[r2SCAN with HSE06 band edges] Zn4P6N12S in I-43m, #217, vacancy on the N sublattice (remark: further charges may be stable): no. of unpaired electrons for defect charge +3 = 0.00, no. of unpaired electrons for defect charge +1 = 0.00, no. of unpaired electrons for defect charge -1 = 0.00, no. of unpaired electrons for defect charge -2 = 1, no. of unpaired electrons for defect charge -3 = 0.00
[r2SCAN+rVV10 with HSE06 band edges] vertical W0.5Mo0.5Te2/WSSe heterostructure of monolayers: conduction-band edge of W0.5Mo0.5Te2 above that of WSSe = -0.321 eV
[r2SCAN meta-GGA] LaRhGe in P21/c: ρλ along the worst axis = 61.9 ×10⁻¹⁶ Ω m²
[MACE-MPA-0 (machine-learned potential)] BaMg3O4 in Pm-3m (remark: doubtful: the cell and its end members may not have kept one structure): MgO–BaO mixing energy (Fm-3m endmembers as reference) = 662.8 meV per atom